Formula; Symmetry; System; Method; Remark; Result
Au2ZnSnSe3S; Cm; -; HSE06; -; mean atomic volume 25 Å^3/atom
Hg3Ag; Cmmm; -; PBEsol; -; minimum optical phonon frequency ω_min at the Γ point (imaginary modes negative) 31.55 cm-1
U3PbRb2O12; R-3m; -; r²SCAN + SOC; -; "valence-band spin splitting Δ_v 0.00 meV; coefficient α of the SOC-induced valence-band spin splitting 0.00 eV Å; spin splitting of the conduction band 0.00 meV; conduction-band spin-splitting coefficient α 0.00 eV Å"
In5Ag2Mg4; P2/m; -; r²SCAN; -; "interband imaginary permittivity ε″ at 0.5 eV 148; interband imaginary permittivity ε″ at 0.75 eV 104; interband imaginary permittivity ε″ at 1 eV 81; interband imaginary permittivity ε″ at 1.25 eV 52; interband imaginary permittivity ε″ at 1.5 eV 33; interband imaginary permittivity ε″ at 2 eV 16"
Ta2FeBa3O9; P-3m1; -1.5% biaxial strain in the (0001) plane; r²SCAN; doubtful: the run may have ended in a false, metastable or unconverged electronic or spin state; "near-Fermi-level density of states (DOS, window half-width ≈ 0.4 eV) 0.167 states/eV per atom; spin polarization around the Fermi energy -99.94 %"
ZnPtRhHf; I-4m2; -; r²SCAN; -; "cell parameter a 4.146 Å; lattice parameter c 7.217 Å; density ρ 14.51 g/cc; nearest-neighbor distance averaged over all atoms 2.748 Å"
La6Te3SeS2; C2/m; (010) surface, 6.4 Å film; r²SCAN; -; surface formation energy 0.9 J/m^2
Pd7Np; Fm-3m; (311) facet; PBEsol; -; surface formation energy 1.8 J/m^2
CaAgZnIn; F-43m; -; r²SCAN; -; "unscreened Drude plasma energy 5.82 eV; lowest plasmon excitation energy 10.54 eV; localized surface plasmon resonance quality factor −ε_1/ε_2 at 633 nm 1.5; percentage of solar radiation absorbed by an opaque slab 29 %; light transmittance τ_v of a 10 nm layer 29 %; mean imaginary dielectric constant ε₂ due to interband transitions at wavelengths of 800 to 2500 nm 31"
Cs2ZrF6; P-3m1; Sc on Zr's site; DD-RSH-CAM; further charges may be stable; "acceptor level (0/-) above E_v 4.76 eV; acceptor level (0/-) below E_c 8.54 eV"
molybdenite (MoS2); P6_3/mmc; Ta incorporated on the Mo sublattice complexed with C incorporated on the S sublattice (TaMo–CS); HSE06; -; "association energy (positive = bound) for C(S)^{×} + Ta(Mo)′ -> (C(S)-Ta(Mo))′ -0.18 eV; association energy (positive = bound) for C(S)′ + Ta(Mo)′ -> (C(S)-Ta(Mo))′′ -0.74 eV"
Nb14VGa; P4/mmm; -; r²SCAN; -; "electric field gradient V_zz at V 0.22 ×10²¹ V/m²; η of the EFG at V 0.00; V quadrupolar coupling constant C_Q (absolute value) 0.278 MHz; max. NQR freq. (V) 0.059 MHz; electric field gradient V_zz at Ga -0.32 ×10²¹ V/m²; η of the EFG at Ga 0.00"
Zn2CuTa; P4/mmm; -; r²SCAN+SOC; -; "near-Fermi-level density of states (DOS, window half-width ≈ 0.2 eV) 0.355 states/eV per atom; Fermi velocity averaged over the Fermi surface 6.875 10⁵ m/s"
Sr2As; Pnnm; -; r²SCAN+rVV10; -; "mean Sr Bader volume 32.3 Å^3; mean As Bader volume 57.6 Å^3"
CrSr3N4; Pmn2_1; -; HSE06; -; "theoretical minimum vertical gap between the valence and conduction bands 2.54 eV; bandgap calculated with spin–orbit coupling (SOC) 2.46 eV"
SrCaYRuO6; Pc; -; r²SCAN; -; "Ru quadrupolar coupling constant C_Q (absolute value) 9.10 MHz; max. NQR freq. (Ru) 2.43 MHz"
Au6AgPt; P4/mmm; -; r²SCAN; -; "real permittivity ε′ at 633 nm -9.1; imaginary permittivity ε″ at 633 nm 11"
CdMgTe2; Pmc2_1; Li incorporated on the Cd sublattice (LiCd); r²SCAN+rVV10 with HSE06 band edges; further charges may be stable; "zero-phonon line for electron capture in charge state 0 2.07 eV; Franck–Condon relaxation energy on electron trapping by the 0 charge state 0.36 eV; average vibrational quantum for electron capture by a centre of charge 0 22 meV; lower bound on the Huang–Rhys factor S for electron capture in charge state 0 16.0; classical barrier for nonradiative electron capture in the 0 charge state 2.04 eV; emission peak energy for radiative electron capture in charge state 0 1.71 eV"
alpha-SnO; P4/nmm; vacant O site complexed with K incorporated on the Sn sublattice (VO–KSn); HSE06; -; "association energy (positive = bound) for Fermi energy at the valence band edge 0.73 eV; association energy (positive = bound) for Fermi energy at mid-gap 0.67 eV; association energy (positive = bound) for neutral pair from neutral constituents 0.67 eV"
Ge4SiS6; Cc; -; r²SCAN+rVV10; -; mean atomic volume 24 Å^3/atom
In3Ga2Al3P8; Pm; neutral O interstitial, 32-atom cell; HSE06; -; "theoretical max. energy gap near E_F 1.877 eV; theoretical E_LUMO − E_HOMO 1.877 eV"
NbAgCs2S4; Fddd; at 300 K; r²SCAN+rVV10; -; "median heat-carrier speed in the least thermally conductive direction 0.97 km/s; median relaxation time τ of the heat carriers in the most thermally resistive direction 15 ps"
Tl3NpSe3; P21/m; -; r²SCAN+rVV10; -; "E above hull 15 meV atom⁻¹; cohesive energy 3.82 eV per atom; density ρ 7.92 g/cc"
CaRhF5; C2/c; -; HSE06; -; "optical permittivity ε_opt 2.41; n 1.55; optical birefringence 0.041; sub-bandgap reflectance 0.047; electronic dipole polarizability 7.91 Å³ per formula unit"
4H-SnS2; P6_3mc; S on the Sn site (SSn); r²SCAN+rVV10 with HSE06 band edges; further charges may be stable; "zero-phonon line for electron capture in charge state +1 1.85 eV; Franck–Condon relaxation energy on electron trapping by the +1 charge state 0.26 eV; average vibrational quantum for electron capture by a centre of charge +1 33 meV; lower bound on the Huang–Rhys factor S for electron capture in charge state +1 8.0; classical barrier for nonradiative electron capture in the +1 charge state 2.40 eV; emission peak energy for radiative electron capture in charge state +1 1.59 eV"
Pb2HgZnS4; P3m1; -; AM05; -; mean atomic volume 28 Å^3/atom
Ag3PmTe3; R-3; -; HSE06; 4f levels left out; theoretical VBM–CBM gap 1.8 eV
SnPtRhTi; I-4m2; -; r²SCAN; -; "ω_p 2.82 eV; Fermi velocity v_F (rms) 4.45 ×10⁵ m/s; product of electrical resistivity ρ and carrier mean free path λ 30.2 ×10⁻¹⁶ Ω m²; smallest intraband plasma frequency 2.59 eV; largest principal plasma frequency 2.92 eV; best-axis ρλ 27.9 ×10⁻¹⁶ Ω m²"
NiLaSb; P6_3mc; -; r²SCAN; -; electronic density of states N(E_F) with SO coupling 0.33 per eV per atom
Sc2Te3; Fddd; Zr incorporated on the Sc sublattice (ZrSc), site 16g at 0.12 0.12 0.04, in the growth that favours it most; r²SCAN+rVV10 with HSE06 band edges; -; defect formation energy at mid-gap 0.08 eV
BiLa2Tl3S6; C2/m; -; r²SCAN+rVV10; -; mean atomic volume 28 Å^3/atom
ZnFe3C; R-3m; -; r²SCAN; -; density of states at the Fermi energy 0.34 per eV per atom